compound & symmetry & functional & migration barrier for F by vacancies in all three directions [eV] \\
\hline
Cd4OF6 & P42/nmc & r2SCAN (on a learned potential's structures, which DFT didn't relax again where its forces were small, with any size correction from that potential's own relaxations) & 0.30 \\